When interstitial S in Mg4Te3S in Pmn21, orthorhombic is calculated with HSE06, the transition level ε(+1/0) measured from the VBM is 0.57 eV, the transition level ε(+1/0) measured down from the CBM is 2.76 eV, the transition level ε(0/-2) measured from the VBM is 2.14 eV and the transition level ε(0/-2) measured down from the CBM is 1.20 eV.
We ran HSE06 on N on O's site in Mg3V2O8 in R-3m (site 18h at 0.15 0.85 0.58) (remark: further charges may be stable) and found that its transition level ε(+3/+2) measured from the VBM is 1.09 eV, its transition level ε(+3/+2) measured down from the CBM is 3.88 eV, its transition level ε(+2/+1) measured from the VBM is 1.12 eV, its transition level ε(+2/+1) measured down from the CBM is 3.86 eV, its transition level ε(+1/0) measured from the VBM is 1.80 eV and its transition level ε(+1/0) measured down from the CBM is 3.18 eV.
We ran r²SCAN with HSE06 band edges on interstitial Li in rock-salt MgSe in Fm-3m and found that its transition level ε(+1/0) measured from the VBM is 2.64 eV and its transition level ε(+1/0) measured down from the CBM is 0.01 eV.
We ran r²SCAN with HSE06 band edges on a N-for-O substitution in IrP3O9 in P-1, triclinic (2i site at (0.48, 0.17, 0.23)) (remark: further charges may be stable) and found that its transition level ε(0/-1) measured from the VBM is 1.61 eV and its transition level ε(0/-1) measured down from the CBM is 2.63 eV.
When Cd on Hf's site in HfO2 in Pca21 is calculated with r²SCAN with HSE06 band edges (remark: further charges may be stable), the transition level ε(-1/-2) measured from the VBM is 1.17 eV and the transition level ε(-1/-2) measured down from the CBM is 4.91 eV.
We ran HSE06 on interstitial Co in MgCoBO4 in Pnma, orthorhombic and found that its transition level ε(+2/0) measured from the VBM is 2.51 eV, its transition level ε(+2/0) measured down from the CBM is 1.89 eV, its transition level ε(0/-1) measured from the VBM is 4.30 eV and its transition level ε(0/-1) measured down from the CBM is 0.10 eV.
When a Cl-for-S substitution in niningerite (MgS) is calculated with r²SCAN with HSE06 band edges (remark: further charges may be stable), the transition level ε(+1/0) measured from the VBM is 3.78 eV and the transition level ε(+1/0) measured down from the CBM is 0.02 eV.
We ran r²SCAN with HSE06 band edges on P vacancy in Ga3AlP4 in P-43m (remark: further charges may be stable) and found that its transition level ε(+3/+1) measured from the VBM is 0.24 eV, its transition level ε(+3/+1) measured down from the CBM is 2.06 eV, its transition level ε(+1/0) measured from the VBM is 1.21 eV, its transition level ε(+1/0) measured down from the CBM is 1.08 eV, its transition level ε(0/-1) measured from the VBM is 1.27 eV and its transition level ε(0/-1) measured down from the CBM is 1.02 eV.
When a complex of a H interstitial defect and interstitial C in cubic diamond (C) is calculated with r2SCAN, the transition level ε(+1/0) measured from the VBM is 0.58 eV and the transition level ε(0/-1) measured from the VBM is 3.70 eV.
When Al on Ti's site in BaMg3TiN4 in Cm is calculated with HSE06 (remark: further charges may be stable), the transition level ε(0/-1) measured from the VBM is 0.45 eV and the transition level ε(0/-1) measured down from the CBM is 2.88 eV.
We ran HSE06 on an Ac antisite on the Ca site in CaAcAgTe3 in P21/m, monoclinic and found that its transition level ε(+1/0) measured from the VBM is 1.45 eV and its transition level ε(+1/0) measured down from the CBM is 0.03 eV.
When an O vacancy in titanite-type CaGe2O5 in C2/c, monoclinic (atomic position 4e: 0, 0.07, 0.25) is calculated with HSE06 (remark: further charges may be stable), the transition level ε(+2/0) measured from the VBM is 3.03 eV, the transition level ε(+2/0) measured down from the CBM is 1.60 eV, the transition level ε(0/-2) measured from the VBM is 4.12 eV and the transition level ε(0/-2) measured down from the CBM is 0.51 eV.
When a complex of an O interstitial defect and a Si vacancy in beta-Si3N4 is calculated with PBE0 (remark: v_Si–O_i(+2) can rearrange into a lower defect; v_Si–O_i(0) can rearrange into a lower defect; v_Si–O_i can rearrange into a lower defect), the transition level ε(+2/0) measured from the VBM is 1.30 eV.
We ran r²SCAN with HSE06 band edges on La vacancy in La2NBr2F in Ibam (remark: further charges may be stable) and found that its transition level ε(+3/+2) measured from the VBM is 1.00 eV, its transition level ε(+3/+2) measured down from the CBM is 2.76 eV, its transition level ε(+2/+1) measured from the VBM is 1.84 eV, its transition level ε(+2/+1) measured down from the CBM is 1.92 eV, its transition level ε(+1/-3) measured from the VBM is 1.99 eV and its transition level ε(+1/-3) measured down from the CBM is 1.77 eV.
We ran HSE06 on a C-for-O substitution in AgBi3O2(PO4)2 in P1, triclinic (1a site at (0.21, 0.51, 0.73)) (remark: further charges may be stable) and found that its transition level ε(0/-2) measured from the VBM is 1.46 eV and its transition level ε(0/-2) measured down from the CBM is 2.26 eV.
We ran HSE06 on C on As's site in chalcopyrite MgSiAs2 in I-42d (remark: further charges may be stable) and found that its transition level ε(0/-1) measured from the VBM is 0.14 eV and its transition level ε(0/-1) measured down from the CBM is 1.67 eV.
We ran DD-RSH-CAM on N on Se's site in Ba3InSe4Br in I4/mcm and found that its transition level ε(0/-1) measured from the VBM is 1.87 eV and its transition level ε(0/-1) measured down from the CBM is 1.86 eV.
We ran r²SCAN+rVV10 with HSE06 band edges on a Te antisite on the Sb site in BiSb3Te6 in Cm, monoclinic (2a site at (0.5, 0, 0.5)) and found that its transition level ε(+1/0) measured from the VBM is 0.39 eV, its transition level ε(+1/0) measured down from the CBM is 0.12 eV, its transition level ε(0/-1) measured from the VBM is 0.46 eV and its transition level ε(0/-1) measured down from the CBM is 0.06 eV.
We ran HSE06 on Ta on La's site in amorphous LaAlO3 (mean over sites) (remark: this method failed its lab check; a learned potential made the glass) and found that its transition level ε(+2/0) measured from the VBM is 4.11 eV, its transition level ε(+2/0) measured down from the CBM is 1.15 eV, its transition level ε(+1/-1) measured from the VBM is 4.47 eV and its transition level ε(+1/-1) measured down from the CBM is 0.80 eV.
We ran HSE06 on O on N's site in chalcopyrite BeSiN2 in I-42d and found that its transition level ε(+1/0) measured from the VBM is 4.80 eV and its transition level ε(+1/0) measured down from the CBM is 0.07 eV.
We ran HSE06 on a vanadium-for-Mg substitution in Ba2MgBi2 in Cmc21, orthorhombic and found that its transition level ε(0/-1) measured from the VBM is 0.95 eV and its transition level ε(0/-1) measured down from the CBM is 0.00 eV.
We ran r²SCAN with HSE06 band edges on a F-for-O substitution in monoclinic LaTaO4 (atomic position 4e: 0.16, -0.01, 0.14) (remark: further charges may be stable) and found that its transition level ε(+1/0) measured from the VBM is 4.82 eV and its transition level ε(+1/0) measured down from the CBM is 0.21 eV.
When a Eu-for-Cu substitution in Tl3Cu3Ta2S8 in C2, monoclinic (4c site (0.13, 0.25, 0.68)) is calculated with HSE06, the transition level ε(+1/0) measured from the VBM is 2.45 eV and the transition level ε(+1/0) measured down from the CBM is 0.17 eV.
When a Ge vacancy in rutile GeO2 is calculated with PBE0 (remark: v_Ge(0) can rearrange into a lower defect; the host may rearrange around v_Ge(0); the host may rearrange around v_Ge(-1); v_Ge can rearrange into a lower defect), the transition level ε(0/-1) measured from the VBM is 2.09 eV.